| Compound | Symmetry | Functional | VBM splitting between the two spin channels [eV] | Quasi-particle pole strength at the valence band top | QP weight at the CBM |
|---|---|---|---|---|---|
| Ca1 F6 Rh1 | R$\bar{3}$ | GW (G0W0@r²SCAN) | 0.35 | 0.72 | 0.74 |